crystal; space group; functional; result
Lu3InC; Cmcm, no. 63; DFT-r2SCAN; unit cell volume (20 atoms) 437.6 Å³
Ca2Sb2O2Se3; C2/m, no. 12; SCAN; "unit cell volume 394.3 Å³; number of formula units Z 2"
LiZrIrPb; F-43m, no. 216; PET-OMat-S (machine-learned potential); "unit cell volume 284.9 Å³; number of formula units Z 4"
bct Sn; I4/mmm, no. 139; r2SCAN+rVV10; unit cell volume (2 atoms) 53.30 Å³
MgLaHg2; Fm-3m, no. 225; DFT-PBE; "unit cell volume 412.7 Å³; number of atoms in the cell 16"
Co4Cr16O39; Pmm2, no. 25; r2SCAN+U; "unit cell volume 561.7 Å³; number of atoms in the cell 59"
PdNiGeSi; Pmn21, no. 31; PET-OMat-S (machine-learned potential); "unit cell volume 115.4 Å³; number of formula units Z 2"
ScO2; C2/m, no. 12; r2SCAN+rVV10; "unit cell volume 125.4 Å³; number of formula units Z 4; volume per atom 10.45 Å³"
Hf2N2Te; Immm, no. 71; DFT-r2SCAN; unit cell volume (Z = 2) 191.3 Å³
Mo12Sn3Pb; Fm-3, no. 202; PET-OMat-S (machine-learned potential); "unit cell volume 1076 Å³; number of atoms in the cell 64"
TiTaZrAl5; P4/mmm; AM05; unit cell volume (8 atoms) 132.1 Å³
Ca2NiRh3Sn4; P-4m2, no. 115; DFT-r2SCAN; unit cell volume (Z = 1) 211.2 Å³
NaSbN2; R-3m; DFT-r2SCAN; unit cell volume (hexagonal axes, Z = 3) 149.8 Å³
Cs2Mg2AsSb; P4mm; PET-MAD-S 1.6 (machine-learned potential); "unit cell volume 200.5 Å³; number of formula units Z 1"
CrTiSi3C5; P3m1; DFT (LDA); "unit cell volume 108.1 Å³; number of atoms in the cell 10; volume per atom 10.81 Å³"
CsZnAlF6; P312, no. 149; SCAN+rVV10; unit cell volume (Z = 1) 148.3 Å³